DFT results

Q: What does r²SCAN give for Li2Ti5Se8 (C2/m)?
A: The ferromagnetic stabilization energy relative to the lowest competing magnetic order is -6 meV per magnetic atom.